* Cs2RbMg3H9 (R-3m): hybrid DFT (HSE06) frequency of the lowest Γ-point optical mode (negative values denote imaginary frequencies) 55.03 cm-1
* FrLi3S2 (P-3m1, #164): DFT (r2SCAN) frequency of the lowest Γ-point optical mode (negative values denote imaginary frequencies) -37.33 cm-1, average ε_∞ 2.778, polarization-averaged long-wavelength refractive index 1.667, birefringence (n_e − n_o) -0.047
* Ba2ZnTe2F2 (P-4m2, #115), applied [001]–[100] shear of +1.12%: DFT (r2SCAN) frequency of the lowest Γ-point optical mode (negative values denote imaginary frequencies) 62.87 cm-1, average ε_∞ 5.199, polarization-averaged long-wavelength refractive index 2.280
* LaLuCu2O2Te2 (P4mm, #99), keeping the LaLuCu2O2Se2 lattice: hybrid DFT (HSE06) frequency of the lowest Γ-point optical mode (negative values denote imaginary frequencies) 67.80 cm-1
* Zn2SiGeSe6 (R3), -0.75% uniaxial strain along [0001]: HSE06+D3(BJ) frequency of the lowest Γ-point optical mode (negative values denote imaginary frequencies) 40.98 cm-1
* CoAg3C6N6 (P-31m, #162): DFT (r2SCAN) frequency of the lowest Γ-point optical mode (negative values denote imaginary frequencies) 41.21 cm-1, average ε_∞ 3.252, polarization-averaged long-wavelength refractive index 1.803, birefringence (n_e − n_o) 0.138
* Hf2TiN2 (R-3m, #166), applied [0001]–[1-100] shear of +3.38%: DFT (PBEsol) frequency of the lowest Γ-point optical mode (negative values denote imaginary frequencies) 70.76 cm-1
* SrAg2Al2 (I4/mmm, #139): DFT (PBEsol) frequency of the lowest Γ-point optical mode (negative values denote imaginary frequencies) 41.24 cm-1, ρ_ph(300 K) in the ab plane 25.80 micro-ohm cm, c-axis ρ_e-ph at room temperature 21.54 micro-ohm cm, EPC constant λ 0.638, electron MFP at room temperature 5.242 nm